## NiAs-type ScTe [P6₃/mmc]
GGA-PBEsol results
unit-cell volume: 98.21 Å³
number of formula units Z: 2

## BiAs [Pnma]
HSE06+D3 results
volume of the conventional unit cell (8 atoms): 206.9 Å³
volume per atom: 25.86 Å³

## In8P3NAs4 [R3m]
GGA-PBEsol results
volume of the conventional unit cell (hexagonal axes, 48 atoms): 1214 Å³

## tetragonal NbRh₂Al₃ [P4/mmm]
r2SCAN-L results
cell volume: 86.52 Å³
number of atoms in the cell: 6